First-principles data

HfS2 (hafnium disulphide) (P21/m, No. 11), mobile electrons
functional: r2SCAN + SOC
Seebeck coefficient at 900 K (doping 1e+18 per cm³): -630 μV/K
Seebeck coefficient at 900 K (doping 1e+19 per cm³): -434 μV/K
Seebeck coefficient at 900 K (doping 1e+20 per cm³): -252 μV/K
Seebeck coefficient at 900 K (doping 1e+21 per cm³): -134 μV/K

MgV2Rh3 (P4/mmm, No. 123)
functional: r²SCAN
shear modulus: 83.0 GPa
Young's modulus: 215 GPa
Poisson ratio: 0.30
density: 8.55 g/cm³
hydrostatic bulk modulus: 175 GPa
universal anisotropy index: 0.61